First-principles data

- TaMo5 in Cmmm: r²SCAN formation energy -0.09 eV atom⁻¹
- K2BaPu2O7 in I4/mmm, No. 139: r2SCAN+U formation energy -2.84 eV atom⁻¹
- Hf4GaAlC2 in P-6m2, No. 187: r²SCAN formation energy -0.81 eV atom⁻¹
- Ta2NbW3C3 in P3m1: r2SCAN+D3(BJ)-ATM formation energy -0.39 eV atom⁻¹
- C12H36Br2P4Tc in I-42m, No. 121: r2SCAN+rVV10 formation energy -0.25 eV atom⁻¹
- RuPdP in F-43m: SCAN+rVV10 (remark: doubtful: it includes the strain energy of another functional's geometry) formation energy -0.52 eV atom⁻¹
- Mg5Rh4Bi in P4/mmm, No. 123: r²SCAN formation energy -0.39 eV atom⁻¹
- MoZr5N5 in C2/m: LDA (remark: doubtful: it includes the strain energy of another functional's geometry) formation energy -1.91 eV atom⁻¹
- MgCa2S3 in Immm, No. 71: PBEsol formation energy -1.95 eV atom⁻¹
- Ca4AsAt5 in C2/m, No. 12: r2SCAN+rVV10 formation energy -1.57 eV atom⁻¹
- SrMg4Ge3 in P4/mmm: r²SCAN formation energy -0.46 eV atom⁻¹
- ScTeSe4 in C2/m, No. 12: LDA (remark: doubtful: it includes the strain energy of another functional's geometry) formation energy -0.62 eV atom⁻¹
- MgCdHg2Se4 in P3m1, P3m1 order with 30% unlike pairs: HSE06 formation energy -0.69 eV atom⁻¹
- CuGa3O6 in P-31m: r²SCAN formation energy -1.49 eV atom⁻¹
- TiCoNiAl3 in I4/mmm, No. 139: LDA (remark: doubtful: it includes the strain energy of another functional's geometry) formation energy -0.58 eV atom⁻¹
- tetragonal sodium tetrahydridoborate in P4_2/nmc, No. 137: vdW-DF2 formation energy -0.43 eV atom⁻¹ [experimental value: NaBH4 (Fm-3m): formation enthalpy -188.6 kJ/mol (298 K)]